Task: estimate the r2SCAN, quasi-harmonic to first order result for Al2NiGd (Cmcm, no. 63).
Answer: r²SCAN linear thermal expansion coefficient α_c at 300 K 12.3 ppm/K